First-principles data

At the r²SCAN+U level, BaYCuFeO5 (P4mm) shows a ρ of 6.10 g cm⁻³ and an energy relative to competing phases of -15 meV/atom.
At the GGA-PBE level, Na3AgS2 (Ibam) shows a shear elastic modulus of 13.9 GPa and a Young's modulus of 36 GPa.
At the SevenNet-l3i5 (machine-learned potential) level, LaYGa2S6 (P4/mmm) shows a formation energy from the elements of -0.92 eV atom⁻¹.
At the GGA-PBEsol level, ScCuSn (F-43m) (remark: without LO-TO splitting) shows an ω_max(Γ) of 231 cm^-1.
At the at 0 K, PBEsol level, lead hafnate (R3c) shows a largest clamped electro-optic coefficient of 12.82 pm/V, a max. n³r^S of 189.9 pm/V and a maximum ratio of clamped n³r to the dielectric constant in the field direction of 3.77 pm/V.
At the derived from strained cells' stresses (PBEsol) level, TlErTe2 (R-3m) (temperature: 600, carriers: holes, doping: 19) shows a compressional wave speed cL of 2.9 km s⁻¹.
According to RPBE, alpha-tantalum hemicarbide (ε_biax = -3.6% in the (0001) plane, all other strains zero) (remark: doubtful) has a ⟨vF⟩ of 4.096 10⁵ m/s.
According to r²SCANh, layered LiCrO2 (R-3m) has a theoretical E_gap of 4.43 eV.